DFT results

HgSn3 [P63/mmc]
functional: PBE+D3
cell volume (Z = 2): 217.5 Å³

ZrNiP2 [P4/nmm]
functional: DFT (r2SCAN)
conventional cell volume: 115.8 Å³
number of formula units Z: 2

Zr₂NbCN₂ [Pm]
functional: rVV10
cell volume V: 79.01 Å³
number of formula units Z: 1

Ge₂Si [Imma]
functional: DFT-PBEsol
unit cell volume (Z = 4): 261.2 Å³